Simulation summary

1. InGa$_3$B$_2$N$_6$ [P3m1]: PBEsol cell volume 121.7 Å³, number of atoms in the cell 12
2. IrRu$_3$ [P6$_3$/mmc]: r²SCAN+SOC unit cell volume (8 atoms) 109.3 Å³